r²SCAN run on AlCo14Fe8Zr6 (Fm-3m) finished: maximum local magnetic moment = 2.82 μB, μ_0M_s = 1.17 T, spin polarization ratio at the Fermi energy (absolute value) = 51 %, min(E_non-FM) − EFM = 178 meV per magnetic atom
GGA-PBE run on TlKPo (F-43m) finished: net magnetic moment μ = 0.00 Bohr magnetons per atom
GGA-PBE run on IrPtF8 (P2_1) finished: volume per atom = 17.5 Å³/atom
RPBE+D3 run on zinc selenide, -0.8% uniaxial strain along [001] finished: elastic strain energy = 0.194 meV atom⁻¹, uniaxial stress (+ tensile, − compressive) = -0.322 GPa
r²SCAN run on silver perrhenate (Cmcm) finished: net magnetic moment μ = 0.00 Bohr magnetons per atom
GGA-PBE run on Ga3Rh (Pm-3m) (remark: doubtful) finished: average Fermi velocity = 4.548 10⁵ m/s
r2SCAN+rVV10 run on Cu2PbGeS4 (P3_121) finished: conduction-band effective mass = 1.36 m₀
r²SCAN run on AgKF2 (Fd-3m) finished: volume per atom = 16.6 Å³/atom